First-principles data

Compound  Symmetry  Functional  Result
trigonal Cu₂CdBaP₂  P3̄m1  r2SCAN+SOC  volume of the unit cell (Z = 1) 116.4 Å³
trigonal YMgSiGe₂  P3m1  r2SCAN meta-GGA  volume of the unit cell 107.2 Å³; number of formula units Z 1